1. CaAgGe₂ (Pnma): r2SCAN meta-GGA average partial charge on calcium by Bader partitioning 1.42 e, average partial charge on silver by Bader partitioning -0.25 e, average partial charge on germanium by Bader partitioning -0.58 e
2. Cs₃PdAu₂Br₉ (P3̄m1): r²SCAN+rVV10 average partial charge on cesium by Bader partitioning 0.85 e, average partial charge on palladium by Bader partitioning 0.53 e, average partial charge on gold by Bader partitioning 0.43 e, average partial charge on bromine by Bader partitioning -0.44 e
3. SrCo2O4 (Pmmn): r²SCAN+U average partial charge on strontium by Bader partitioning 1.62 e, average partial charge on cobalt by Bader partitioning 1.48 e, average partial charge on oxygen by Bader partitioning -1.14 e
4. ZrCoIn₅ (P4/mmm): r2SCAN meta-GGA average partial charge on zirconium by Bader partitioning 1.20 e, average partial charge on cobalt by Bader partitioning -0.47 e, average partial charge on indium by Bader partitioning -0.15 e
5. Sr₂Rh₅As₄ (Fmmm): r2SCAN meta-GGA average partial charge on strontium by Bader partitioning 1.44 e, average partial charge on rhodium by Bader partitioning -0.40 e, average partial charge on arsenic by Bader partitioning -0.22 e
6. NaCa2LaS4 (P2/m): r2SCAN meta-GGA average partial charge on sodium by Bader partitioning 0.86 e, average partial charge on calcium by Bader partitioning 1.52 e, average partial charge on lanthanum by Bader partitioning 1.92 e, average partial charge on sulfur by Bader partitioning -1.46 e
7. Sr₄Ta₃VO₁₂ (Im3̄m): r²SCAN+U average partial charge on strontium by Bader partitioning 1.63 e, average partial charge on tantalum by Bader partitioning 2.81 e, average partial charge on vanadium by Bader partitioning 1.70 e, average partial charge on oxygen by Bader partitioning -1.39 e
8. LaSn3 (P63/mmc): r2SCAN meta-GGA average partial charge on lanthanum by Bader partitioning 1.39 e, average partial charge on tin by Bader partitioning -0.46 e
9. V₇Sb₃O₂₄ (P1): r²SCAN+U average partial charge on vanadium by Bader partitioning 2.31 e, average partial charge on antimony by Bader partitioning 3.21 e, average partial charge on oxygen by Bader partitioning -1.07 e
10. Hf2MnZn6 (P-3m1): r2SCAN meta-GGA average partial charge on hafnium by Bader partitioning 1.42 e, average partial charge on manganese by Bader partitioning 0.16 e, average partial charge on zinc by Bader partitioning -0.50 e
11. CaNi₆Ga₄ (P6̄m2): r2SCAN meta-GGA average partial charge on calcium by Bader partitioning 1.38 e, average partial charge on nickel by Bader partitioning -0.29 e, average partial charge on gallium by Bader partitioning 0.08 e
12. CaRhAg (Imma): r2SCAN meta-GGA average partial charge on calcium by Bader partitioning 1.35 e, average partial charge on rhodium by Bader partitioning -0.87 e, average partial charge on silver by Bader partitioning -0.48 e
13. Sr2MgAu3Sb4 (P-4m2): r²SCAN+rVV10 average partial charge on strontium by Bader partitioning 1.47 e, average partial charge on magnesium by Bader partitioning 1.57 e, average partial charge on gold by Bader partitioning -0.85 e, average partial charge on antimony by Bader partitioning -0.49 e
14. Cs₆Au₃I₂Br (C2/m): r²SCAN+rVV10 average partial charge on cesium by Bader partitioning 0.80 e, average partial charge on gold by Bader partitioning -0.79 e, average partial charge on iodine by Bader partitioning -0.80 e, average partial charge on bromine by Bader partitioning -0.84 e
15. Rh2Cu5 (C2/c): r2SCAN meta-GGA average partial charge on rhodium by Bader partitioning -0.29 e, average partial charge on copper by Bader partitioning 0.12 e
16. tantalum(V) fluoride (Pnma): r²SCAN+rVV10 average partial charge on tantalum by Bader partitioning 3.26 e, average partial charge on fluorine by Bader partitioning -0.65 e
17. V15Cr (Cmmm): r2SCAN meta-GGA average partial charge on vanadium by Bader partitioning 0.05 e, average partial charge on chromium by Bader partitioning -0.70 e
18. molybdenum(IV) telluride (P6₃mc): r²SCAN+rVV10 average partial charge on molybdenum by Bader partitioning 0.68 e, average partial charge on tellurium by Bader partitioning -0.34 e
19. SrBiGaS₄ (P2₁/m): r²SCAN+rVV10 average partial charge on strontium by Bader partitioning 1.58 e, average partial charge on bismuth by Bader partitioning 1.42 e, average partial charge on gallium by Bader partitioning 1.29 e, average partial charge on sulfur by Bader partitioning -1.07 e
20. Ti₂SbTe₂ (R3̄m): r²SCAN+rVV10 average partial charge on titanium by Bader partitioning 1.39 e, average partial charge on antimony by Bader partitioning -1.28 e, average partial charge on tellurium by Bader partitioning -0.75 e
21. sodium orthotitanate (P1̄): r2SCAN meta-GGA average partial charge on sodium by Bader partitioning 0.86 e, average partial charge on titanium by Bader partitioning 2.15 e, average partial charge on oxygen by Bader partitioning -1.40 e
22. Y₂Hf₂O₅S₂ (I4/mmm): r2SCAN meta-GGA average partial charge on yttrium by Bader partitioning 2.15 e, average partial charge on hafnium by Bader partitioning 2.68 e, average partial charge on oxygen by Bader partitioning -1.39 e, average partial charge on sulfur by Bader partitioning -1.36 e
23. Hf₂RhIrAs₂ (Pm): r2SCAN meta-GGA average partial charge on hafnium by Bader partitioning 1.78 e, average partial charge on rhodium by Bader partitioning -1.09 e, average partial charge on iridium by Bader partitioning -1.38 e, average partial charge on arsenic by Bader partitioning -0.55 e
24. Ca₃Hf₃TaN₈ (R3̄m): r2SCAN meta-GGA average partial charge on calcium by Bader partitioning 1.47 e, average partial charge on hafnium by Bader partitioning 2.39 e, average partial charge on tantalum by Bader partitioning 2.54 e, average partial charge on nitrogen by Bader partitioning -1.77 e